r2SCAN+rVV10 predicts that the Pt2Ge3(100) [Pnma]/AlN(10-10) [P63mc] interface has a shortest distance across the interface of 2.09 Å.

r2SCAN+rVV10 gives Im-3m Cs(110) on P63mc InN(11-20) a shortest distance across the interface of 2.82 Å and an interface dipole (ID) of -2.11 eV.

r2SCAN+rVV10 predicts that the MoSi2(110) [I4/mmm]/BaMg2As2(0001) [P-3m1] interface has a shortest distance across the interface of 2.58 Å and an interface dipole (ID) of 1.17 eV.

r2SCAN+rVV10 gives the Pd2Si(0001) [P-62m]/SrN2O6(111) [Pa-3] interface a shortest distance across the interface of 2.31 Å and an interface dipole (ID) of -0.12 eV.

r2SCAN+rVV10 predicts that the RuO2(100) [P42/mnm]/SrCN2(01-12) [R-3m] interface has a shortest distance across the interface of 2.07 Å and an interface dipole (ID) of 2.09 eV.

r2SCAN+rVV10 predicts that the Pt(111) [Fm-3m]/SnWO4(010) [Pnna] interface has a shortest distance across the interface of 2.61 Å and an interface dipole (ID) of 1.25 eV.

r2SCAN+rVV10 gives the ZrRh3(110) [Pm-3m]/AlAs(110) [F-43m] interface a shortest distance across the interface of 2.26 Å and an interface dipole (ID) of -0.175 eV.

r2SCAN+rVV10 gives the PtAl(110) [P213]/AlGaAs2(100) [P-4m2] [zincblende (110)] interface a shortest distance across the interface of 2.42 Å and an interface dipole (ID) of 0.22 eV.

r2SCAN+rVV10 predicts that the ErAs(100) [Fm-3m]/PbSe(110) [Fm-3m] interface, fit 3 has a shortest distance across the interface of 2.92 Å and an interface dipole (ID) of 0.00436 eV.

r2SCAN+rVV10 predicts that the CoGe(100) [C2/m]/CaPtF6(01-12) [R-3] interface has a shortest distance across the interface of 1.98 Å and an interface dipole (ID) of -1.39 eV.

r2SCAN+rVV10 predicts that P63/mcm Zr5Al3C(0001) on Fm-3m BaF2(111) has a shortest distance across the interface of 2.15 Å and an interface dipole (ID) of 1.72 eV.

r2SCAN+rVV10 gives the Ni(111) [Fm-3m]/MgO(100) [Fm-3m] interface a shortest distance across the interface of 2.20 Å and an interface dipole (ID) of 2.06 eV.